Compound & Space group & System & Method & Result \\
\hline
Na3YTi2Te6 & C2/m & - & r2SCAN+rVV10 & energy above hull (E$_{hull}$) 27 meV per atom; cohesive energy 3.87 eV per atom; Fermi-level density of states 0.10 per eV per atom; bare Sommerfeld coefficient 2.9 mJ/(mol K²); theoretical density 4.98 g/cm^3; formation energy per atom including spin-orbit coupling -1.144 eV per atom \\
hexagonal Hf$_3$Zr$_3$VBi$_2$ & P-62m, No. 189 & - & DFT (r2SCAN) & energy above hull (E$_{hull}$) 78 meV per atom; cohesive energy 5.23 eV per atom; Fermi-level density of states 0.71 per eV per atom; bare Sommerfeld coefficient 14.94 mJ/(mol K²); theoretical density 10.5 g/cm^3; formation energy per atom including spin-orbit coupling -0.166 eV per atom \\
monoclinic Mg$_4$NiPtS$_8$ & C2/m, No. 12 & ε_[100] = -1.6%, uniaxial & PBEsol+DMFT & electronic heat capacity coefficient 8.83 mJ/(mol K²) \\
triclinic NiTa$_2$Te$_2$O$_{10}$ & P-1, No. 2 & - & r2SCAN+U & heat capacity at 50 K and constant volume 48 J/(mol K); heat capacity at 100 K and constant volume 123 J/(mol K); heat capacity at 200 K and constant volume 228 J/(mol K); heat capacity at 298 K and constant volume 284 J/(mol K); heat capacity at 600 K and constant volume 345 J/(mol K); heat capacity at 1000 K and constant volume 363 J/(mol K) \\